Crystal, Space group, Case, Theory, Remark, Formation energy E_f [eV]
SiGe, "R3m, #160", "neutral Si vacancy (V_{Si}) (site 5 of 8), 48-atom supercell, Si-rich conditions", PET-MAD-S 1.6 (machine-learned potential), -, 3.07
double perovskite La2NiTiO6, -, "neutral Ni vacancy (V_{Ni}), Ni-rich regime", r2SCAN+U, -, 4.26
Mg2ZnAs2, "P3m1, #156", "neutral Zn vacancy (V_{Zn}), Zn-rich regime", r2SCAN+rVV10, -, 1.30
eta-Ti3NiAl2O, -, "neutral Ni vacancy (V_{Ni}), Ni-rich regime", r2SCAN, -, 2.91
YAl3N4, "Cm, #8", "neutral N vacancy (V_{N}), lattice site 2a (0.57 0 0.27), μ_N at the N-rich limit", r2SCAN, -, 3.52
Ti6Ru7Al16, Fm-3m, "neutral Ru vacancy (site 1 of 2), 29-atom cell, from the pure elements", rev-vdW-DF2, doubtful: it includes the strain energy of another functional's geometry, 1.09
Ba4PdZn3, "Pmm2, #25", "neutral Zn vacancy (V_{Zn}) (site 1 of 3), 32-atom cell, μi = μi(pure element)", HSE06, doubtful: it includes the strain energy of another functional's geometry, 0.54
Rb2KTlI4, "P2/m, #10", "neutral I vacancy (V_{I}) (next to 1 K, 3 Rb and 2 Tl), 32-atom cell, μi = μi(pure element)", PBEsol, -, 3.32
GaAl7O12, "R-3, #148", "neutral O vacancy (V_{O}), O-rich regime", HSE06, -, 5.85
TiMoSe4, "Cm, #8", "neutral Se-on-Mo antisite (Se_{Mo}), 36-atom cell, μi = μi(pure element)", HSE06+D3(BJ), doubtful: it includes the strain energy of another functional's geometry, 2.31
Ir2Cu3Al3, "P3m1, #156", "neutral Cu vacancy (V_{Cu}) (next to 4 Al, 3 Cu and 4 Ir), 32-atom cell, μi = μi(pure element)", r2SCAN+SOC, doubtful: it includes the strain energy of another functional's geometry, 0.42
CaPd3S4, Pm-3n, "neutral Pd vacancy, 32-atom cell, from the pure elements", LDA, doubtful: it includes the strain energy of another functional's geometry, 2.49
Ta6W5Ru, Immm, "neutral W vacancy (site 1 of 3), 24-atom cell, from the pure elements", SOGGA, doubtful: it includes the strain energy of another functional's geometry, 3.33
Y6ScGaN8, P2/m, "neutral N vacancy (site 1 of 4), 32-atom cell, from the pure elements", r2SCAN+SOC, -, 3.10
Ga5AlP2As4, "Pmm2, #25", "neutral Al-on-Ga antisite (Al_{Ga}) (site 4 of 5), 24-atom cell, μi = μi(pure element)", PBEsol, -, -0.29
V7Ru, "Im-3m, #229", "neutral vanadium-on-Ru antisite, 32-atom supercell, Ru-rich conditions", MS1, doubtful: it includes the strain energy of another functional's geometry, 1.72
YIrAl, "Pnma, #62", "neutral Al vacancy (V_{Al}), Al-rich regime", r2SCAN, -, 2.67
CdZn2SeTe2, "I-4m2, #119", "neutral Zn vacancy (V_{Zn}), 30-atom cell, μi = μi(pure element)", HSE06, doubtful: it includes the strain energy of another functional's geometry, 3.49
Mg14NiSn, Amm2, "neutral Sn interstitial, 32-atom cell, from the pure elements", PET-OMat-S (machine-learned potential), doubtful: a label or description may not fit the structure that was computed, 0.00
Ti2TaRu6Al3, P-3m1, "neutral Al vacancy (site 1 of 2), 36-atom cell, from the pure elements", vdW-DF-cx, doubtful: it includes the strain energy of another functional's geometry, 5.36
Sr2PtZn7, P-4m2, "neutral Zn vacancy (site 5 of 5), 30-atom cell, from the pure elements", SevenNet-0 (machine-learned potential), -, 0.36
ZrTi3Ge2, "I4mm, #107", "neutral Zr vacancy (V_{Zr}), 30-atom cell, μi = μi(pure element)", vdW-DF3-opt1, doubtful: it includes the strain energy of another functional's geometry, 3.99
ThNbC2, "R-3m, #166", "neutral C vacancy (V_{C}), C-rich regime", r2SCAN, -, 0.40
ZrNbTe4, P-3m1, "neutral Te-on-Nb antisite, 24-atom cell, from the pure elements", PET-MAD-S 1.6 (machine-learned potential), doubtful: it includes the strain energy of another functional's geometry, 3.15
Mg7NiO8, "P4/mmm, #123", "neutral Mg vacancy (V_{Mg}) (site 1 of 4), 32-atom cell, μi = μi(pure element)", vdW-DF-cx, doubtful: it includes the strain energy of another functional's geometry, 6.67
Ca2MgGa3Al4, "P-4m2, #115", "neutral Mg-on-Ca antisite (Mg_{Ca}), 30-atom cell, μi = μi(pure element)", PBEsol, -, 1.72
Y4MnOSe6, "P6_3mc, #186", "neutral Mn vacancy (V_{Mn}), Mn-rich regime", r2SCAN, -, 2.26
V5B2C, "I4/mcm, #140", "neutral B interstitial (B_{i}), 32-atom cell, μi = μi(pure element)", PBEsol, -, 0.58
Ba3SnP3, "P2_1/c, #14", "neutral Sn vacancy (V_{Sn}), Sn-rich regime", r2SCAN+rVV10, -, 2.25
Si11C, Pmm2, "neutral Si vacancy (site 7 of 7), 48-atom cell, Si-rich", r2SCAN, doubtful, 1.70
Pt4InP, "P4/mmm, #123", "neutral Pt vacancy (V_{Pt}), 24-atom cell, μi = μi(pure element)", PBEsol, -, 1.21
ferroelectric RbH2PO4, Fdd2, "neutral H vacancy, 32-atom cell, from the pure elements", PBEsol, -, 3.22